Ni4AlGe3 (Cm) was studied in DFT (r2SCAN), where its mass density equals 7.57 g cm⁻³, its E<sub>hull</sub> (compound itself excluded from the hull) equals 51 meV per atom, its cohesive energy E<sub>c</sub> equals 4.55 eV/atom and its electronic density of states at the Fermi level N(E<sub>F</sub>) equals 0.46 per eV per atom.
Within DFT-PBEsol, Ti<sub>3</sub>MoAl<sub>2</sub> (P4/mmm) is found to have a min. optical phonon freq. at Γ (imag. as negative) of 131.9 cm-1.
Within r²SCAN shifted to the HSE06 gap, RbC2AsO6 (C2/c) is found to have a refractive index at 589 nm for light polarized along b of 1.56, a 589 nm refractive index for polarization 10° off the c-axis of 1.58 and a refractive index at 589 nm for light polarized almost perpendicular to the bc plane of 1.76.
Within r²SCAN with HSE06 band edges, a vacant S site (Va<sub>S</sub>) in SrS<sub>3</sub> (P-42<sub>1</sub>m) (4e site (0.18, 0.68, 0.47)) (remark: further charges may be stable) is found to have a ZPL of the conduction-band-to-defect transition (initial charge state +1) of 2.12 eV, a Franck-Condon shift d<sub>FC</sub> for capture of an electron by a center of charge +1 of 0.31 eV, a mean phonon energy ħω for electron capture at q = +1 of 32 meV, a lower limit of the Huang-Rhys parameter for electron capture at q = +1 of 9.8, a classical energy barrier to non-radiative electron capture by the defect in charge state +1 of 2.67 eV and a PL peak position for radiative electron capture by the +1 charge state of 1.82 eV.
Within DFT-PBEsol, LaLuCu<sub>2</sub>O<sub>5</sub> (Cm) (+3.6% strain along the [010] axis, no transverse cell relaxation) is found to have an average DOS within approximately ±0.2 eV of the Fermi level of 0.309 states/eV per atom, an energy relative to the unstrained structure of 11.90 meV per atom and a tension-positive uniaxial stress of 8.374 GPa.
Cu<sub>2</sub>ZnGeTe<sub>2</sub>Se<sub>2</sub> (P1) was studied in SevenNet-l3i5 (machine-learned potential), where its S-wave velocity of the polycrystalline material equals 1.852 km/s and its elastic Debye temperature θ<sub>D</sub> equals 211.6 K.
Within DFT (r2SCAN), Rh<sub>2</sub>PdPt<sub>3</sub> (P4/mmm) is found to have a single-crystal elastic constant C11 of 399 GPa, a single-crystal elastic constant C12 of 153 GPa, a single-crystal elastic constant C13 of 198 GPa, a single-crystal elastic constant C33 of 322 GPa, a single-crystal elastic constant C44 of 112 GPa and a single-crystal elastic constant C66 of 74.2 GPa.
Ba<sub>2</sub>SeF<sub>2</sub> (I4/mmm) was studied in hybrid DFT (HSE06), where its formation enthalpy equals -3.31 eV/atom.
Within r²SCAN+rVV10 shifted to the HSE06 gap, K<sub>3</sub>ICl<sub>2</sub> (P-3m1) is found to have an ordinary-ray index of refraction at a wavelength of 589 nm of 1.65 and a n (E ∥ c, λ = 589 nm) of 1.66.
Within r²SCAN+rVV10, a neutral Pa vacancy in Pb3Pa2Se8 (C2/m) (Pa-rich) is found to have a formation energy of the unrelaxed defect of 9.65 eV and a change in net magnetisation of 1 μ_B.
La<sub>2</sub>Ge<sub>2</sub>Se (R-3m) was studied in r²SCAN+rVV10, where its lanthanum 5d occupation number per atom equals 2.1, its lanthanum 4f occupation number per atom equals 0.2, its occupied La 4f band centre relative to E<sub>F</sub> equals -2.00 eV, its germanium 4s occupation number per atom equals 1.3, its occupied Ge 4s band centre relative to E<sub>F</sub> equals -8.85 eV and its germanium 4p occupation number per atom equals 2.7.
LiCdScBr6 (P-31c) was studied in r²SCAN+rVV10, where its m<sub>h</sub>* (ab plane) equals 6.7 mₑ and its hole effective mass along the c axis equals 1.0 mₑ.
Within r²SCAN+rVV10 with HSE06 band edges, Mo-site Gd (Gd<sub>Mo</sub>) in molybdenite (MoS<sub>2</sub>) (P6<sub>3</sub>/mmc) (remark: further charges may be stable) is found to have a ZPL of the conduction-band-to-defect transition (initial charge state 0) of 1.32 eV, a Franck-Condon shift d<sub>FC</sub> for capture of an electron by a center of charge 0 of 0.04 eV, a PL peak position for radiative electron capture by the 0 charge state of 1.28 eV and an emission bandwidth at 300 K for electron capture by a center of charge 0 of 0.10 eV.
Rb<sub>2</sub>AmTa<sub>2</sub>O<sub>7</sub> (I4/mmm) was studied in hybrid DFT (HSE06), where its theoretical E<sub>g</sub>^dir equals 0.20 eV.
Au2InAsSe4 (I-4) was studied in hybrid DFT (HSE06) (remark: doubtful), where its harmonic mean of the directional hole effective masses equals 2.162 mₑ.
Sc<sub>8</sub>In<sub>2</sub>AlGa (Imm2) was studied in DFT-PBEsol, where its average DOS within approximately ±0.4 eV of the Fermi level equals 1.153 states/eV per atom.
Sc<sub>2</sub>AlN<sub>3</sub> (Pmmn) was studied in hybrid DFT (HSE06), where its theoretical largest energy gap near the Fermi level equals 1.464 eV and its theoretical energy separation between the highest filled and lowest empty states equals 1.464 eV.
Ra<sub>3</sub>TiS<sub>5</sub> (I4/mcm) (300 K) was studied in r²SCAN+rVV10, where its κ<sub>lat</sub> (a axis) equals 0.92 W m⁻¹ K⁻¹, its lattice thermal conductivity κ<sub>l</sub> in the b direction equals 0.92 W m⁻¹ K⁻¹ and its lattice thermal conductivity κ<sub>l</sub> in the c direction equals 0.88 W m⁻¹ K⁻¹.
ZrNiCuIn (F-43m) was studied in DFT (r2SCAN), where its min. optical phonon freq. at Γ (imag. as negative) equals 120.4 cm-1.
Within DFT (r2SCAN), an YSi/Si(001) Schottky junction, with La segregated at the interface is found to have a γ<sub>int</sub> of 0.41 J/m^2.
Y<sub>2</sub>HfAs<sub>3</sub> (P-3m1) was studied in DFT (r2SCAN), where its ε<sub>2</sub>^inter(3 eV) equals 11 and its ε<sub>2</sub>^inter(5 eV) equals 9.7.
Ti-site Cr (Cr<sub>Ti</sub>) in Ba<sub>2</sub>Ti<sub>4</sub>O<sub>9</sub>F<sub>2</sub> (C2/m) (4i site at (0.17, 0, 0.23)) was studied in hybrid DFT (HSE06), where its (2+/+) CTL above the VBM equals 0.80 eV, its (2+/+) CTL below the CBM equals 3.31 eV, its (+/0) CTL above the VBM equals 1.58 eV, its (+/0) CTL below the CBM equals 2.54 eV, its (0/-) CTL above the VBM equals 1.96 eV and its (0/-) CTL below the CBM equals 2.15 eV.
Within r²SCAN+rVV10, Pm-3m LuPd(110) on P41212 SiO2(100) is found to have a shortest interatomic distance across the interface of 2.11 Å.
Within DFT (r2SCAN), Na<sub>2</sub>CuNiF<sub>6</sub> (P2<sub>1</sub>/c) is found to have a mass density of 4.12 g cm⁻³, an E<sub>hull</sub> (compound itself excluded from the hull) of 4 meV per atom and a cohesive energy E<sub>c</sub> of 4.04 eV/atom.